With the RPA on parting layers (on PBEsol's orbitals, with r2SCAN+rVV10's spacing and relaxation), we obtain for LiVO2(OH)2 (space group C2/c) an exfoliation energy in the random phase approximation of 37.3 meV Å⁻².